{"compound": "Sr2Tc2Si2C", "space_group": "C2/m", "method": "DFT (r2SCAN)", "calculated E_gap [eV]": 0.00}
{"compound": "LiZn5Ti12O30", "space_group": "Cm", "method": "DFT (r2SCAN)", "calculated E_gap [eV]": 0.81}
{"compound": "CoAg3Cu2", "space_group": "C2/m", "system": "(100) surface, 12.3 Å film", "method": "PBEsol+DMFT", "calculated E_gap [eV]": 0.00}
{"compound": "MgCo2V2O8", "space_group": "C2/m", "method": "hybrid DFT (HSE06)", "calculated E_gap [eV]": 3.66}
{"compound": "TbCoSi2", "space_group": "Cmcm", "method": "DFT (r2SCAN)", "remark": "4f levels left out", "calculated E_gap [eV]": 0.00}
{"compound": "TiGeSi", "space_group": "F222", "method": "HISS", "calculated E_gap [eV]": 0.00}
{"compound": "chalcopyrite CuAlS2", "method": "mBEEF", "calculated E_gap [eV]": 2.52, "observed": "band gap = 3.4 eV"}
{"compound": "ordered Rb0.2Cs0.4K0.4F", "space_group": "C2/m", "method": "DFT (r2SCAN)", "calculated E_gap [eV]": 6.39}
{"compound": "AgV4Se8", "space_group": "F-43m", "method": "DFT (r2SCAN)", "calculated E_gap [eV]": 0.00}
{"compound": "celestine (SrSO4)", "space_group": "Pnma", "method": "hybrid DFT (HSE06)", "calculated E_gap [eV]": 8.09}
{"compound": "KGaBr3", "space_group": "C2/m", "method": "vdW-DF3-opt1", "calculated E_gap [eV]": 2.91}
{"compound": "AcPa2NpO8", "space_group": "I-4m2", "method": "hybrid DFT (HSE06)", "calculated E_gap [eV]": 1.11}
{"compound": "C15H10Br4N2", "space_group": "P-1", "method": "hybrid DFT (HSE06)", "calculated E_gap [eV]": 3.33}
{"compound": "CaAl2SiO6", "space_group": "P21/c", "method": "hybrid DFT (HSE06)", "calculated E_gap [eV]": 6.28}
{"compound": "Cr3Ir", "space_group": "Pm-3n", "system": "at 15 GPa", "method": "DFT (PBEsol)", "calculated E_gap [eV]": 0.00, "observed": "Cr3Ir (Pm-3n) at ambient pressure: band gap = 0 eV (a metal, no gap)"}
{"compound": "Ru2Ge3", "space_group": "R-3c", "system": "-0.5% biaxial strain in the (10-10) plane", "method": "hybrid DFT (HSE06)", "calculated E_gap [eV]": 0.87, "observed": "unstrained Ru2Ge3 (tetragonal (high-temperature), P-4c2): band gap = 0.34 eV (high-temperature phase, from resistivity, resistivity vs temperature)"}